| compound | symmetry | case | functional | average phonon linewidth as a percentage of frequency at 300 K from a BTE calculation with a machine learning potential (MLP) [%] | off-diagonal fraction κOD/κL at 300 K (phonon Boltzmann transport, MLFF) [%] | 4-phonon scattering normalised by total scattering for heat-transporting modes at 300 K (phonon Boltzmann equation, MLFF) [%] |
|---|---|---|---|---|---|---|
| Li3Ni5O10 | P1, no. 1 | temperature: 300, grain: 50 | Boltzmann equation in PET-OMat, on a structure that the potential relaxed and DFT didn't | 3.23 | 15.94 | 4.5 |